{"formula": "Au2SiTe3", "sg": "#44", "xc": "r²SCAN+rVV10", "formation enthalpy [eV/atom]": 0.0}